Computed values

orthorhombic Au3In2Sn (space group #71) by r2SCAN meta-GGA => reflectivity for light of wavelength 450 nm 85 %, reflectivity for light of wavelength 550 nm 84 %, reflectivity for light of wavelength 633 nm 83 %, reflectivity for light of wavelength 650 nm 82 %
hexagonal CuGaSc (space group #189) by r2SCAN meta-GGA => occupation n_4p per Ga atom 2.7, centre of gravity of the occupied Ga 4p states with respect to the Fermi energy -2.81 eV
triclinic ordered Ga2SeTe0.5S1.5 (space group #1) by DFT (PBEsol) => formation energy from the elements -0.55 eV/atom
Ni4Ta2O9 (space group P-3c1), at 600 K by r²SCAN+U => a-axis lattice thermal conductivity 4.0 W/(m K), phonon thermal conductivity along b 4.0 W/(m K), phonon thermal conductivity parallel to c 3.8 W/(m K)
trigonal AgAu3Y2 (space group #164) by r2SCAN meta-GGA => density of states at the Fermi level with spin-orbit coupling 0.54 per eV per atom
orthorhombic Al4Ga4La3 (space group #71) by r2SCAN meta-GGA => g(EF) 0.31 per eV per atom
orthorhombic Al4As2O9 (space group #55), n-type carriers by r²SCAN + spin-orbit coupling => Seebeck coefficient S at T = 300 K and doping concentration 1e+18 cm⁻³ -475 μV K⁻¹, Seebeck coefficient S at T = 300 K and doping concentration 1e+19 cm⁻³ -280 μV K⁻¹, Seebeck coefficient S at T = 300 K and doping concentration 1e+20 cm⁻³ -111 μV K⁻¹, Seebeck coefficient S at T = 300 K and doping concentration 1e+21 cm⁻³ -28 μV K⁻¹
monoclinic As2Se3, selenium vacancy, atomic position 4e: 0.13, 0.62, 0.6 by r²SCAN+rVV10 with HSE06 band edges (remark: further charges may be stable) => FWHM at 300 K of the luminescence from electron capture by a centre of charge +2 0.40 eV
monoclinic S2TeZn3 (space group #9), sulfur on the tellurium site, at the defect's most favorable μ limit by r²SCAN with HSE06 band edges => ΔEf(q = 0) with the Fermi energy at the VBM 0.09 eV
orthorhombic Bi2O6Te (space group #64), p-type carriers by r²SCAN + spin-orbit coupling => Seebeck coefficient S at T = 300 K and doping concentration 1e+18 cm⁻³ 709 μV K⁻¹, Seebeck coefficient S at T = 300 K and doping concentration 1e+19 cm⁻³ 511 μV K⁻¹, Seebeck coefficient S at T = 300 K and doping concentration 1e+20 cm⁻³ 312 μV K⁻¹, Seebeck coefficient S at T = 300 K and doping concentration 1e+21 cm⁻³ 118 μV K⁻¹
Y2Ga2Ge (space group C2/m) by r2SCAN meta-GGA => zz component of the Ge electric-field-gradient tensor in its principal axis system -6.90 ×10²¹ V/m², electric field gradient asymmetry η at the germanium nucleus 0.27, unsigned quadrupole coupling constant (QCC) of Ge 32.7 MHz, highest nuclear quadrupole resonance frequency of germanium 5.42 MHz
trigonal AgO6Te2 (space group #162) by r2SCAN meta-GGA => bare plasma frequency ωpl 2.38 eV, r.m.s. Fermi speed 4.37 ×10⁵ m/s, ρ·λ 38.3 ×10⁻¹⁶ Ω m², plasma frequency along the direction where it is lowest 1.02 eV, maximum Drude plasma frequency 2.82 eV, electrical resistivity times electron mean free path (ρ·λ) for transport along the best axis 27.2 ×10⁻¹⁶ Ω m²